Simulation summary

PBEsol gives Al2Cu in C2/m a unit cell volume of 171.6 Å³ and a number of formula units Z of 4. N12 predicts that orthorhombic vanadium niobium phosphide (VNbP2) in Pmc2_1 has a unit cell volume (Z = 2) of 110.8 Å³ and a volume per atom of 13.85 Å³. PBEsol predicts that Cu2STe in I-42d has a unit cell volume (16 atoms) of 323.7 Å³. r²SCAN predicts that orthorhombic intermetallic Sc2IrCuAl4 in Amm2 has a unit cell volume of 267.2 Å³ and a number of atoms in the cell of 16.